| formula | space group | functional | result |
|---|---|---|---|
| VCoSi | F$\bar{4}$3m | DFT-PBEsol | cell volume (12 atoms) 154.1 Å³; volume per atom 12.84 Å³ |
| Na2PbBr4 | Cmmm | DFT (r2SCAN) | cell volume 442.3 Å³; number of formula units Z 2 |
| rhombohedral NiLa2MnO6 | R-3 | optPBE-vdW | cell volume (hexagonal axes, Z = 3) 355.7 Å³ |
| RuNiSi$_{2}$ | P2$_{1}$ | SevenNet-l3i5 (machine-learned potential) | cell volume 98.85 Å³; number of formula units Z 2 |
| LaYCo2Ru2 | P-4m2 | DFT-PBEsol | cell volume (12 atoms) 198.4 Å³ |
| Rb$_{2}$Hg$_{2}$PuTe$_{4}$ | C2/m | r²SCAN+rVV10 | cell volume (18 atoms) 643.5 Å³ |
| Au4Zn4Ge | I4/mmm | DFT (LDA) | cell volume 275.3 Å³; number of formula units Z 2; volume per atom 15.29 Å³ |
| NiPb$_{3}$P$_{4}$ | I$\bar{4}$2m | DFT (LDA) | cell volume (Z = 2) 376.4 Å³; volume per atom 23.52 Å³ |